Simulation summary

| crystal | space group | experiment | method | remark | result |
|---|---|---|---|---|---|
| InZnCl5 | C2/c | - | r2SCAN+rVV10 | - | distance to the convex hull 69 meV atom⁻¹; crystal binding energy relative to isolated atoms 2.93 eV per atom; ρ 3.25 g/cc |
| Sr2MgMoO6 | Fm-3m | - | r2SCAN meta-GGA | - | distance to the convex hull 5 meV atom⁻¹; crystal binding energy relative to isolated atoms 5.69 eV per atom; ρ 5.28 g/cc |
| RbFeP3O9 | P1 | - | r2SCAN+U | - | distance to the convex hull 0.0 meV atom⁻¹; ρ 2.81 g/cc |
| P2O5 | P41212 | P4O10 (H-form, R3c): density = 2.3 g/cm³; P4O10 (phase not stated): cohesive energy = 6734.3 kJ/mol (enthalpy of atomisation at 298.15 K) | r2SCAN meta-GGA | - | distance to the convex hull 28 meV atom⁻¹; crystal binding energy relative to isolated atoms 5.09 eV per atom; ρ 3.37 g/cc |
| double perovskite RuYSr2O6 | - | - | r2SCAN meta-GGA | - | distance to the convex hull 0.0 meV atom⁻¹; crystal binding energy relative to isolated atoms 5.84 eV per atom; ρ 5.60 g/cc |
| AgBa3O | C2/m | - | r2SCAN+rVV10 | - | distance to the convex hull 107 meV atom⁻¹; crystal binding energy relative to isolated atoms 3.66 eV per atom; ρ 4.74 g/cc |
| Ce8Gd2O19 | P-4m2 | - | r2SCAN meta-GGA | - | distance to the convex hull 30 meV atom⁻¹; crystal binding energy relative to isolated atoms 6.92 eV per atom; ρ 7.17 g/cc |
| NbPrBa2O6 | P21/c | NbPrBa2O6 (Fm-3m): density = 6.462 g/cm³ | r2SCAN meta-GGA | 4f levels left out | distance to the convex hull 0.0 meV atom⁻¹; ρ 6.25 g/cc |
| SnIrPa | F-43m | - | r2SCAN meta-GGA | - | distance to the convex hull 0.0 meV atom⁻¹; crystal binding energy relative to isolated atoms 6.35 eV per atom; ρ 12.55 g/cc; ΔE_f with SOC -0.803 eV per atom |
| MgCaLiSiN3 | C2/m | - | r2SCAN meta-GGA | - | distance to the convex hull 3 meV atom⁻¹; crystal binding energy relative to isolated atoms 4.69 eV per atom; ρ 2.90 g/cc |
| TaBa5N5 | Pbcm | - | r2SCAN meta-GGA | - | distance to the convex hull 0.0 meV atom⁻¹; crystal binding energy relative to isolated atoms 4.85 eV per atom; ρ 6.37 g/cc; ΔE_f with SOC -1.023 eV per atom |
| LaSCl | P21/c | LaSCl (orthorhombic, α-CeSI type, Pbca): density = 4.16 g/cm³ (X-ray density, X-ray powder diffraction) | r2SCAN+rVV10 | - | distance to the convex hull 11 meV atom⁻¹; crystal binding energy relative to isolated atoms 5.55 eV per atom; ρ 4.00 g/cc |
| Na3KBr4 | Cmmm | - | r2SCAN+rVV10 | - | distance to the convex hull 19 meV atom⁻¹; crystal binding energy relative to isolated atoms 3.11 eV per atom; ρ 3.17 g/cc |
| TcCsF6 | R-3m | - | r2SCAN meta-GGA | - | distance to the convex hull 0.0 meV atom⁻¹; crystal binding energy relative to isolated atoms 4.15 eV per atom; ρ 3.86 g/cc |
| VS2 | R3m | - | r2SCAN+rVV10 | - | distance to the convex hull 13 meV atom⁻¹; crystal binding energy relative to isolated atoms 4.75 eV per atom; ρ 3.61 g/cc |
| AsPoBr | P3m1 | - | r2SCAN+rVV10 | - | distance to the convex hull 4 meV atom⁻¹; crystal binding energy relative to isolated atoms 2.56 eV per atom; ρ 6.91 g/cc; ΔE_f with SOC -0.190 eV per atom |
| UCa2Rb3Se6 | C2/m | - | r2SCAN+rVV10 | - | distance to the convex hull 0.0 meV atom⁻¹; crystal binding energy relative to isolated atoms 4.22 eV per atom; ρ 4.72 g/cc; ΔE_f with SOC -1.804 eV per atom |
| Rh3Cs2S4 | Fmmm | - | r2SCAN+rVV10 | - | distance to the convex hull 0.0 meV atom⁻¹; crystal binding energy relative to isolated atoms 4.33 eV per atom; ρ 5.16 g/cc |
| Np3O8F2 | P-1 | - | r2SCAN+rVV10 | - | distance to the convex hull 73 meV atom⁻¹; crystal binding energy relative to isolated atoms 6.01 eV per atom; ρ 6.98 g/cc; ΔE_f with SOC -3.027 eV per atom |
| Ac2BrF5 | Immm | - | r2SCAN meta-GGA | - | distance to the convex hull 41 meV atom⁻¹; crystal binding energy relative to isolated atoms 5.78 eV per atom; ρ 6.52 g/cc; ΔE_f with SOC -4.176 eV per atom |
| PuBeRbSe3 | P21/m | - | r2SCAN+rVV10 | - | distance to the convex hull 62 meV atom⁻¹; crystal binding energy relative to isolated atoms 4.22 eV per atom; ρ 5.46 g/cc; ΔE_f with SOC -1.451 eV per atom |
| KSc(C2O4)2·2H2O | P6222 | - | r2SCAN+rVV10 | - | distance to the convex hull 62 meV atom⁻¹; crystal binding energy relative to isolated atoms 5.31 eV per atom; ρ 1.92 g/cc |
| NiN2S2 | C2/m | - | r2SCAN+rVV10 | - | distance to the convex hull 96 meV atom⁻¹; crystal binding energy relative to isolated atoms 4.33 eV per atom; ρ 2.78 g/cc |
| AgIrLi2H6 | P-3m1 | - | r2SCAN meta-GGA | - | distance to the convex hull 41 meV atom⁻¹; crystal binding energy relative to isolated atoms 3.03 eV per atom; ρ 4.96 g/cc; ΔE_f with SOC -0.315 eV per atom |